DFT results

formula  symmetry  theory  lightness (L*)  CIE a*  CIELAB yellow-blue coordinate b*  metric chroma C*ab
orthorhombic Ag2SbTe  Amm2, #38  r2SCAN  78  6  0.00  6
orthorhombic intermetallic Ni5Ru  Cmmm, #65  r2SCAN  86  1  0.00  1
tetragonal intermetallic Y2MgGa  P4/mmm, #123  r2SCAN  79  5  1  5
rhombohedral intermetallic BaPd2Zn  R-3m, #166  r2SCAN  72  2  4  4
orthorhombic intermetallic Ni3RhZn4  Pmmm, #47  r2SCAN  81  -2  9  10
GdTl  P4/mmm  r2SCAN  78  -4  1  4
orthorhombic intermetallic Ca4Rh  Cmce, #64  r2SCAN+rVV10  79  3  7  8
tetragonal intermetallic Zr3Ru4Zn  P4/mmm, #123  r2SCAN  76  3  0.00  3